DFT results

## CuAg2Pd5 (I4/mmm, #139)
EAM (force field) results
softest optical mode frequency at q = 0 (negative if unstable): 65.39 1/cm

## 1T-vanadium diselenide, +0.8% biaxial strain in the (0001) plane
rVV10 results
softest optical mode frequency at q = 0 (negative if unstable): 134.7 1/cm

## PbHgCs2Se4 (I-4, #82)
LDA results
softest optical mode frequency at q = 0 (negative if unstable): 17.21 1/cm

## Ga4C3 (R-3m, #166), -1.6% biaxial strain in the (0001) plane
HSE06 results
softest optical mode frequency at q = 0 (negative if unstable): 103.4 1/cm

## ZnCaGeS4 (I-4, #82)
PBEsol results
softest optical mode frequency at q = 0 (negative if unstable): 100.9 1/cm
one-third of the trace of the high-frequency dielectric tensor: 6.115
polarization-averaged long-wavelength refractive index: 2.473
birefringence (ne − no): -0.121

## CaSrNCl (R-3m, #166)
PBEsol results
softest optical mode frequency at q = 0 (negative if unstable): 53.29 1/cm
one-third of the trace of the high-frequency dielectric tensor: 4.814
polarization-averaged long-wavelength refractive index: 2.194
birefringence (ne − no): -0.096

## In6N5As (P31m, #157)
SevenNet-0+D3(BJ) (machine-learned potential) results
softest optical mode frequency at q = 0 (negative if unstable): 53.26 1/cm

## CaB2SiO6 (R-3, #148), +1% biaxial strain in the (11-20) plane
r2SCAN results
softest optical mode frequency at q = 0 (negative if unstable): 185.8 1/cm
one-third of the trace of the high-frequency dielectric tensor: 2.959
polarization-averaged long-wavelength refractive index: 1.720

## BiBa2KO5 (Immm, #71)
MACE-MPA-0 (machine-learned potential) results
softest optical mode frequency at q = 0 (negative if unstable): -71.17 1/cm

## ordered Al0.25Ga0.75P0.5As0.5 (P3m1, #156), at 4 GPa
HSE06 results
softest optical mode frequency at q = 0 (negative if unstable): 54.05 1/cm

## TiSTe (P-3m1, #164), -3% biaxial strain in the (0001) plane
r2SCAN+rVV10 results
softest optical mode frequency at q = 0 (negative if unstable): 33.01 1/cm

## ordered Sc0.5Ga0.25Al0.25N (P3m1, #156)
LDA+SOC results
softest optical mode frequency at q = 0 (negative if unstable): 103.2 1/cm